DFT results

CuFeHfSc in P4mm, #99 | r²SCAN | energy above hull 103 meV/atom | cohesive energy 4.87 eV/atom | states at Fermi level 0.70 per eV per atom | unenhanced Sommerfeld coefficient 6.64 mJ/(mol K²) | density 8.70 g/cm³ | formation energy with spin-orbit coupling -0.133 eV/atom
ZnNb2 in I4/mcm, #140 | PBEsol+DMFT | electronic heat capacity coefficient γ 6.411 mJ/(mol K²)
InVTa in Imma, #74 | PBEsol+DMFT | electronic heat capacity coefficient γ 7.533 mJ/(mol K²)
GaMgN in P4/nmm, #129 | r²SCAN | isochoric heat capacity (50 K) 9.6 J/(mol K) | isochoric heat capacity (100 K) 27.6 J/(mol K) | isochoric heat capacity (200 K) 50.7 J/(mol K) | isochoric heat capacity (298 K) 60.9 J/(mol K) | isochoric heat capacity (600 K) 70.8 J/(mol K) | isochoric heat capacity (1000 K) 73.2 J/(mol K)
CuAg2F4 in Cmmm, #65 | r²SCAN | energy above hull 113 meV/atom | cohesive energy 3.23 eV/atom | states at Fermi level 0.30 per eV per atom | unenhanced Sommerfeld coefficient 4.90 mJ/(mol K²) | density 6.35 g/cm³
Hf2SnC MAX phase in P63/mmc | PBEsol, quasi-harmonic to first order, at constant pressure, with the electrons' part, if any | heat capacity at constant pressure at 300 K by PBEsol 87.6 J/(mol K)
Sn2Au9Ca3 in Immm, #71 | r²SCAN | energy above hull 40 meV/atom | cohesive energy 3.64 eV/atom | states at Fermi level 0.34 per eV per atom | unenhanced Sommerfeld coefficient 11.2 mJ/(mol K²) | density 11.61 g/cm³ | formation energy with spin-orbit coupling -0.524 eV/atom
BiAl2Rh2 in P-3m1, #164 | PET-MAD, harmonic, on a structure that the potential relaxed and DFT didn't | ratio of the lowest phonon gap's upper edge to its lower (1 if there is no gap) by a learned potential 1 | zero-point energy by a learned potential 36.6 meV per atom | vibrational entropy at 298 K by a learned potential 161.0 J/(mol K)
BaMg2PdGa in P4/mmm | r²SCAN | energy above hull 99 meV/atom | cohesive energy 2.89 eV/atom | states at Fermi level 0.31 per eV per atom | unenhanced Sommerfeld coefficient 3.70 mJ/(mol K²) | density 4.70 g/cm³
SrMg4Ga in Cmcm | r²SCAN | energy above hull 33 meV/atom | cohesive energy 2.08 eV/atom | states at Fermi level 0.50 per eV per atom | unenhanced Sommerfeld coefficient 7.14 mJ/(mol K²) | density 2.74 g/cm³
YZrIr2Ga4 in Amm2 | r²SCAN | energy above hull 51 meV/atom | cohesive energy 5.21 eV/atom | states at Fermi level 0.55 per eV per atom | unenhanced Sommerfeld coefficient 10.32 mJ/(mol K²) | density 10.09 g/cm³ | formation energy with spin-orbit coupling -0.783 eV/atom
Cd2CaAs2 in P-3m1, #164 | r²SCAN | vibrational entropy (50 K) 29.5 J/(mol K) | vibrational entropy (100 K) 80.5 J/(mol K) | vibrational entropy (200 K) 154.5 J/(mol K) | vibrational entropy (298 K) 201.5 J/(mol K) | vibrational entropy (600 K) 287.0 J/(mol K) | vibrational entropy (1000 K) 350.5 J/(mol K)
LaVSi3 in P63/mmc | r²SCAN | energy above hull 29 meV/atom | cohesive energy 5.14 eV/atom | states at Fermi level 0.15 per eV per atom | unenhanced Sommerfeld coefficient 1.75 mJ/(mol K²) | density 4.97 g/cm³
TiMo3 in Fm-3m | PBEsol | lowest optical phonon at the zone centre (negative if imaginary) 208.9 cm⁻¹ | mean linear thermal expansion coefficient at 300 K 5.869 10⁻⁶/K | mean Grüneisen parameter at 300 K 1.639 | heat capacity at constant pressure at 300 K 94.60 J/(mol K) | entropy at 298.15 K 111.36 J/(mol K)
AgIn with Cu on 2 of 10 Ag sites and Pb on 4 of 10 In sites | r²SCAN (remark: it fails the test of stability) | volume change on forming from the elements -1.84 % | heat of formation 0.0666 eV/atom | energy above competing phases 0.10 eV/atom
MnMoP2 in P63/mmc | PBEsol+DMFT | electronic heat capacity coefficient γ 33.940 mJ/(mol K²)
NiLaLi in Pnma, #62, double counting: fixed, bands: pbesol, kelvin: 600 | PBEsol+DMFT at 600 K with a fixed double counting | magnetic ions' share of the states at the poorer edge of the gap by DMFT, taken as 0 if there is no gap or a wide band sets it 0.00 % | electronic heat capacity coefficient by DMFT 5.13 mJ/(mol K²)
PbAgNi2 in Fm-3m, #225 | PBEsol+DMFT | electronic heat capacity coefficient γ 7.276 mJ/(mol K²)
V4Nb2C3P3 in C2/c, #15 | r²SCAN | energy above hull 48 meV/atom | cohesive energy 6.16 eV/atom | states at Fermi level 0.43 per eV per atom | unenhanced Sommerfeld coefficient 12.2 mJ/(mol K²) | density 6.01 g/cm³
CdAuSb in F-43m, #216 | r²SCAN | energy above hull 8 meV/atom | cohesive energy 2.48 eV/atom | states at Fermi level 0.24 per eV per atom | unenhanced Sommerfeld coefficient 1.74 mJ/(mol K²) | density 9.94 g/cm³ | formation energy with spin-orbit coupling -0.144 eV/atom
BaB4S7 in Pmn21, #31 | r²SCAN | isochoric heat capacity (50 K) 34 J/(mol K) | isochoric heat capacity (100 K) 90 J/(mol K) | isochoric heat capacity (200 K) 174 J/(mol K) | isochoric heat capacity (298 K) 222 J/(mol K) | isochoric heat capacity (600 K) 275 J/(mol K) | isochoric heat capacity (1000 K) 290 J/(mol K)
Al5Ni2TaTi2 in P4/mbm, #127 | PBEsol+DMFT | electronic heat capacity coefficient γ 16.84 mJ/(mol K²)
Fe2KSe3 in Cmcm, #63 | r²SCAN | vibrational entropy (50 K) 45.0 J/(mol K) | vibrational entropy (100 K) 102.0 J/(mol K) | vibrational entropy (200 K) 184.8 J/(mol K) | vibrational entropy (298 K) 240.0 J/(mol K) | vibrational entropy (600 K) 341.4 J/(mol K) | vibrational entropy (1000 K) 417.6 J/(mol K)
Cu2La2P3 in C2/m, #12 | r²SCAN | energy above hull 19 meV/atom | cohesive energy 4.78 eV/atom | states at Fermi level 0.03 per eV per atom | unenhanced Sommerfeld coefficient 0.49 mJ/(mol K²) | density 5.81 g/cm³